First-principles data

Boltzmann equation in PET-MAD, on a structure that the potential relaxed and DFT didn't gives ordered Sr0.75Ca0.25O (Cmmm) (temperature: 300) a relative weight of the Wigner coherence term in κ_lat at 300 K (BTE with an ML interatomic potential) of 5.46 %, a proportion of heat-carrying phonon scattering due to 4-phonon interactions at 300 K (Peierls-Boltzmann equation, machine-learning force field) of 8.7 %, a phonon MFP at 50% of cumulative κL at 300 K from the Boltzmann transport equation with an MLIP of 34.5 nm, a phonon thermal conductivity along a at 300 K from the BTE with MLIP force constants of 6.54 W/mK, a b-axis lattice thermal conductivity at 300 K (machine-learned interatomic potential, phonon BTE) of 6.72 W/mK and a κL along c at 300 K (MLIP-BTE) of 6.62 W/mK.
r²SCAN+rVV10 shifted to the HSE06 gap gives In2SiTe (I-42d) a refractive index for 589 nm light polarised normal to the c axis of 4.42 and a c-axis refractive index at 589 nm of 4.52.
r2SCAN predicts that ScAgIn2 (P4/mmm) has a R(450 nm) of 50 %, a R(550 nm) of 57 %, a R(633 nm) of 57 % and a R(650 nm) of 57 %.
r2SCAN predicts that intermetallic HfTa2Mo3 (P4/mmm) has a spectral width of the hyperbolic regime of 0.00 eV and an average interband dielectric loss factor ε″ over the 800–2500 nm band of 36.
r2SCAN gives intermetallic La6RuRhIr2 (R3) a n(La 5d) per atom summed over filled states of 2.1, a normalized first moment of the occupied La 5d projected density of states about EF of -2.09 eV, a n(La 4f) per atom summed over filled states of 0.2, a normalized first moment of the occupied La 4f projected density of states about EF of -1.95 eV, a n(Ru 4d) per atom summed over filled states of 7.5 and a normalized first moment of the occupied Ru 4d projected density of states about EF of -1.73 eV.
HSE06 with spin–orbit coupling predicts that the Hg0.5Zn0.5S0.4375Te0.5625/CdSe0.8125S0.1875 heterojunction grown on CdSe0.8125S0.1875(110) has an electron barrier from the first layer into the second layer of 0.100 eV, a hole barrier from the first layer into the second layer of 0.648 eV, a computed Eg(first layer) of 0.736 eV and a computed Eg(second layer) of 1.485 eV.
r²SCAN+U predicts that Na4Mn2(P2O7)F6 (P2/c) has a Vzz at the P nucleus of 5.61 ×10²¹ V/m² and an EFG asymmetry (P) of 0.53.
SCAN predicts that Au2 Se3 Si1 (Cmc2_1) has an average volume per atom of 26.4 Å3/atom.
HSE06 predicts that a random alloy of HfO1.958Se0.042 (P21/c) has a computed Eg (with SOC) of 4.29 eV.
HSE06 predicts that B4 Mn3 O12 Tl1 (C2) has a maximum absolute local magnetic moment on Mn (atomic-sphere integration) of 3.34 μB.
r2SCAN predicts that potassium osmate(VI) (K2OsO4) (C2/m) has a net magnetization of 0.00 μB/atom.
r²SCAN+rVV10 predicts that a Cr(110) coating on rhombohedral trifluoride-structured AlF3(01−12) has an interface spacing of 1.57 angstrom.
r2SCAN predicts that intermetallic IrGa2Sn (Cmcm) has a N(EF) including spin-orbit coupling of 0.29 per eV per atom.
r²SCAN+rVV10 predicts that Nb3S4(10-10) [P6_3/m]/Nb3Se4(10-10) [P6_3/m] has a work of separation of 1.83 J/m2, a minimum interfacial distance of 2.58 angstrom and a work function difference (film minus the substrate) of 0.0567 eV.
rVV10 predicts that titanium niobium telluride (Ti2NbTe2) (I4/mmm) (lattice parameters set to Hf2NbTe2 values) has a nearest-neighbor distance averaged over all atoms of 2.915 angstrom and a mean distance d_avg of the 9 nearest atoms from the Ti site of 2.986 angstrom.
LDA gives intermetallic Pt3Au6ZnHg2 (Cmm2) a computed electronic band gap of 0.00 eV.